According to DFT (r2SCAN), OsTe2 (space group Pnnm) (at 600 K) has a phonon frequency below which 50% of the heat is carried for a grain size of 100 nm of 95 cm^-1 and a phonon frequency below which 90% of the heat is carried for a grain size of 100 nm of 150 cm^-1.
According to DFT (r2SCAN), AgZnScF6 (space group P-31c) (at 300 K) has a phonon frequency below which 50% of the heat is carried for a grain size of 100 nm of 49 cm^-1 and a phonon frequency below which 90% of the heat is carried for a grain size of 100 nm of 312 cm^-1.